| crystal | space group | theory | result |
|---|---|---|---|
| BaSn₂F₁₁ | Cmmm | DFT-r2SCAN | modulus of elasticity in shear 19.1 GPa; modulus of elasticity 49.9 GPa; Poisson's coefficient ν 0.30; mass density 3.66 g/cm^3; bulk modulus 40.5 GPa; universal anisotropy index A^U 0.99 |
| Cs₂NiBr₅ | P4/mmm | WC | net spin moment 0.0 μB per atom |